{"formula": "monoclinic Al5 Zn2", "sg": "No. 15", "xc": "r2SCAN meta-GGA", "unscreened Drude plasma energy [eV]": 9.74, "lowest principal unscreened plasma frequency [eV]": 9.41, "lowest plasmon excitation energy [eV]": 15.13, "plasmonic quality factor −ε1/ε2 at 633 nm": 1.6, "solar absorptance at zero transmittance [%]": 12, "fraction of daylight transmitted by a 10-nm-thick film [%]": 7}
{"formula": "monoclinic Sc1 Sn1 Te3", "sg": "No. 11", "xc": "r2SCAN+rVV10", "exfoliation energy per unit area [meV/Å²]": 18.0, "E_exfoliation [meV per atom]": 55, "exfoliation energy for a more favorable stacking order [meV/Å²]": 19.0, "monolayer density of states at the Fermi level [per eV per atom]": 0.35, "monolayer work function [eV]": 5.50}
{"formula": "monoclinic Ba2 La1 O6 Ta1", "sg": "No. 14", "xc": "r2SCAN meta-GGA", "electron density-of-states effective mass [m_0]": 1.5, "NC (300 K) [cm⁻³]": 4.5e+19, "ΔE to next CB [eV]": 0.00, "mh* [m_0]": 3.2, "density of states effective mass of holes [m_0]": 8.7, "effective DOS Nv (T = 300 K) [cm⁻³]": 6.5e+20}
{"formula": "triclinic C14H10IN3O2", "sg": "No. 2", "xc": "r2SCAN+rVV10", "calculated bandgap energy [eV]": 2.17}
{"formula": "tetragonal Fr4 O5 Te1", "sg": "No. 79", "case": "Ta atom occupying a Te lattice site (Ta_Te), 1 in every 4 substituted", "xc": "r2SCAN meta-GGA", "total spin magnetic moment of the cell [Bohr magnetons]": 1}
{"formula": "orthorhombic Ba1 Lu2 O4", "sg": "No. 62", "case": "Ce atom occupying a Lu lattice site (Ce_Lu), on the 4c site with fractional coordinates (0.07, 0.25, 0.39)", "xc": "r2SCAN with HSE06 band edges", "remark": "further charges may be stable", "(+/0) defect level above the top of the valence band [eV]": 3.15, "(+/0) defect level below the bottom of the conduction band [eV]": 1.54}
{"formula": "trigonal Al2 Eu1 Ge2", "sg": "No. 164", "xc": "r2SCAN meta-GGA", "unscreened plasma frequency [eV]": 2.17, "root mean square (RMS) electron velocity on the Fermi surface [×10⁵ m/s]": 3.99, "ρ0 × λ [×10⁻¹⁶ Ω m²]": 47.8, "lowest Drude plasma frequency [eV]": 1.34, "max. plasma freq. [eV]": 2.48, "product of bulk resistivity and mean free path (ρ0λ) along the optimal axis [×10⁻¹⁶ Ω m²]": 39.0}
{"formula": "monoclinic F7 K1 Mn1 Zr1", "sg": "No. 12", "xc": "r2SCAN+U+rVV10", "modulus of rigidity [GPa]": 23, "Young's modulus E [GPa]": 60}